[r2SCAN] NiSb₃ in which Co and Al respectively replace 1 of 8 Ni and 7 of 24 Sb atoms (remark: it fails the test of stability): excess volume relative to the pure elements = -2.29 %, enthalpy of formation = -0.1507 eV/atom, energy above the convex hull of competing phases = 0.1640 eV/atom